Computed values

| Formula | Symmetry | Theory | Result |
|---|---|---|---|
| CoPd | Pmmn, #59 | DFT (PBEsol) | unit cell volume (4 atoms) 50.71 Å³; volume per atom 12.68 Å³ |
| Sr2SnSiGe | Pm, #6 | r2SCAN+SOC | unit cell volume (Z = 1) 138.5 Å³ |
| Co | Fm-3m | RPBE | unit cell volume 45.14 Å³; number of atoms in the cell 4 |
| Li2Ba2Mg2Al2GeSiN8 | P1, #1 | r2SCAN meta-GGA | conventional cell volume 447.8 Å³; number of atoms in the cell 36 |
| EuNiPdAl9 | P-6m2, #187 | SevenNet-l3i5 (machine-learned potential) | volume of the conventional unit cell 218.6 Å³; number of atoms in the cell 12 |
| YScPd2 | P4/mmm, #123 | r2SCAN meta-GGA | cell volume (Z = 1) 78.68 Å³ |
| LaIr3B2 | P6/mmm, #191 | PET-MAD-S 1.6 (machine-learned potential) | volume of the unit cell (6 atoms) 82.74 Å³; volume per atom 13.79 Å³ |
| Al2AsSb | P3m1, #156 | DFT (PBEsol) | unit cell volume 104.1 Å³; number of formula units Z 1; volume per atom 26.01 Å³ |
| Mg4CeNdSi4 | I4/mmm, #139 | DFT (PBEsol) | unit cell volume 405.3 Å³; number of formula units Z 2; volume per atom 20.27 Å³ |
| Ho3Ni7C2 | R-3m, #166 | DFT (PBE) | unit cell volume (hexagonal axes) 468.7 Å³; number of formula units Z 3; volume per atom 13.02 Å³ |
| CsRbInBiI6 | F-43m | DFT (PBEsol) | conventional cell volume (40 atoms) 1891 Å³ |
| Sr2Mg2Pd2SnGe3 | C2, #5 | r2SCAN meta-GGA | volume of the conventional unit cell 438.0 Å³; number of formula units Z 2; volume per atom 21.90 Å³ |
| La6Rh3Pd | R3 | r2SCAN meta-GGA | volume of the unit cell (hexagonal axes, Z = 9) 2424 Å³; volume per atom 26.93 Å³ |
| SnO2 | P3221 | DFT (PBEsol) | unit cell volume 148.0 Å³; number of atoms in the cell 9 |
| NaGdTi2O6 | Pmc21, #26 | r2SCAN+U | cell volume V (20 atoms) 224.0 Å³; volume per atom 11.20 Å³ |
| Ag3AsS4 | Pmn21 | r2SCAN meta-GGA | volume of the unit cell (16 atoms) 361.1 Å³ |